| formula | symmetry | functional | remark | result |
|---|---|---|---|---|
| molybdenum vanadium nitride MoV2N | C2/m | PBEsol | - | unit-cell volume (Z = 2) 92.54 Å³ |
| Nb3WTe6Se2 | Imm2 | r²SCAN+rVV10 | - | conventional cell volume 608.4 Å³; number of atoms in the cell 24 |
| MoCu2 intermetallic | I4/mmm | MACE-MPA-0 (machine-learned potential) | - | volume of the unit cell 79.89 Å³; number of atoms in the cell 6 |
| ordered CdTe0.25Se0.75 | I-42m | r²SCAN | - | conventional cell volume 484.6 Å³; number of atoms in the cell 16 |
| Ba8AuZn2 | C2/m | r²SCAN | - | unit cell volume (22 atoms) 1128 Å³; volume per atom 51.29 Å³ |
| MgCN2 | R-3m | SevenNet-0 (machine-learned potential) | - | unit cell volume (hexagonal axes, 12 atoms) 134.4 Å³ |
| scandium hafnium nitride Sc22Hf16N39 | P3m1 | r²SCAN+rVV10 | - | unit cell volume (77 atoms) 881.6 Å³ |
| Cs2Ge2O5 | I213 | r²SCAN+U | - | unit-cell volume 740.9 Å³; number of formula units Z 4 |
| rhenium beryllium boride Re2BeB3 | P3m1 | r²SCAN | - | conventional cell volume 56.88 Å³; number of formula units Z 1; volume per atom 9.480 Å³ |
| sodium titanium sulfide Na8Ti8S31 | P1 | r²SCAN+rVV10 | - | unit-cell volume 982.8 Å³; number of formula units Z 1; volume per atom 20.91 Å³ |
| AlIn5SbAs5 | Pm | MACE-MPA-0 (machine-learned potential) | - | unit cell volume 355.5 Å³; number of formula units Z 1 |
| Rb3NaAuICl2 | Pm | PBEsol | - | unit cell volume 287.1 Å³; number of atoms in the cell 8; volume per atom 35.89 Å³ |
| Ti8FeCoRh2 intermetallic | I4/mmm | SOGGA11 | - | conventional cell volume 371.0 Å³; number of atoms in the cell 24 |
| lithium platinum hydride Li2PtH2 | Immm | r²SCAN | - | unit cell volume (Z = 2) 98.60 Å³ |
| FePd intermetallic | Pm-3m | LDA | not the ground state | unit-cell volume 26.05 Å³; number of formula units Z 1 |
| In4Al4P4Sb3As | R3m | AM05 | - | unit cell volume (hexagonal axes) 1274 Å³; number of formula units Z 3 |
| WRe2 intermetallic | Fmmm | r²SCAN | - | unit cell volume (Z = 4) 182.4 Å³; volume per atom 15.20 Å³ |
| Y4Pd3Ga | Pmm2 | r²SCAN | - | cell volume (8 atoms) 181.5 Å³ |
| Pb5SSe2Te2 | R3m | PET-OMAD-S (machine-learned potential) | - | conventional cell volume (hexagonal axes) 893.3 Å³; number of atoms in the cell 30 |
| AlCrO4F | P4122 | r²SCAN+rVV10 | - | conventional cell volume (Z = 4) 339.4 Å³ |
| TiMo6 intermetallic | C2/m | MACE-MPA-0 (machine-learned potential) | - | cell volume V (14 atoms) 220.2 Å³; volume per atom 15.73 Å³ |
| In2BiSe | R-3m | PET-MAD-S 1.6 (machine-learned potential) | - | volume of the unit cell (hexagonal axes) 334.2 Å³; number of atoms in the cell 12 |
| RuPdNi2 intermetallic | P4/mmm | HSE06 | doubtful: a missing or small moment may come from starting with too little spin, or none | volume of the unit cell 49.18 Å³; number of atoms in the cell 4; volume per atom 12.30 Å³ |
| Ga3NAs2 | P3m1 | PBE | - | unit cell volume (Z = 1) 120.4 Å³ |
| ZrGeP4 | I4/mcm | r²SCAN+rVV10 | - | unit-cell volume 455.8 Å³; number of atoms in the cell 24 |
| Si3Ge5 | P-43m | r²SCAN | - | unit-cell volume 173.3 Å³; number of formula units Z 1; volume per atom 21.66 Å³ |
| zirconium tungsten carbide ZrWC2 | P-6m2 | PBE | - | unit cell volume (4 atoms) 46.95 Å³ |
| InGaAsSb | Pm | PBEsol | - | unit cell volume 227.6 Å³; number of formula units Z 2 |
| vanadium tungsten carbide VW4C5 | P63/mmc | r²SCAN | - | cell volume 202.0 Å³; number of atoms in the cell 20 |
| scandium copper selenide ScCu3Se3 | R-3 | PET-OMAD-S (machine-learned potential) | - | conventional cell volume (hexagonal axes) 747.2 Å³; number of atoms in the cell 42 |
| Ag2CuAl3 intermetallic | P3m1 | optB88-vdW | - | volume of the unit cell (Z = 1) 97.82 Å³ |
| YSbO2S | P3m1 | PBEsol | - | unit-cell volume (Z = 1) 82.21 Å³; volume per atom 16.44 Å³ |